Computed values

Compound, Symmetry, Theory, N(EF) [per eV per atom]
LuCoSn, Pnma, DFT (r2SCAN), 0.57
La3Te2S, C2/m, r2SCAN+rVV10, 0.43
Ir, R-3m, DFT (r2SCAN), 0.82
Co2Pd3, R-3m, DFT (r2SCAN), 0.97
NiAgIn4, P4/mmm, DFT (r2SCAN), 0.36
Hf2MoCr3, R-3m, DFT (r2SCAN), 0.56
Bi2NiSbO8, Cmmm, r2SCAN+U, 0.13
Sr2Pt4GaSn3, P-4m2, DFT (r2SCAN), 0.50
CuAl, C2/m, DFT (r2SCAN), 0.23
Y5Pd6, Cmmm, DFT (r2SCAN), 0.63
Ba2Pd6AuGe, C2/m, DFT (r2SCAN), 0.33
La2Pd3AgAl4, P-4m2, DFT (r2SCAN), 0.70
Ca2Cu3AlSi4, P-4m2, DFT (r2SCAN), 0.22
Ni2PtSn, P4/mmm, DFT (r2SCAN), 0.36
Ni2PtS4, Imma, DFT (r2SCAN), 0.34
ordered YSe0.75S0.25, Pm-3m, DFT (r2SCAN), 0.49
ZrCo4Ni, F-43m, DFT (r2SCAN), 1.15
Zr3PtCu2Al3, P-62m, DFT (r2SCAN), 0.43
TaPd8Zn2, C2/m, DFT (r2SCAN), 0.54
Ta3Ir5, Cmmm, DFT (r2SCAN), 0.56
VCrFe2, Cmm2, DFT (r2SCAN), 0.71
ScZrSe3, C2/m, DFT (r2SCAN), 0.38
Ca2NiAs2, C2/m, DFT (r2SCAN), 0.43
BaCu5Si2, Immm, DFT (r2SCAN), 0.29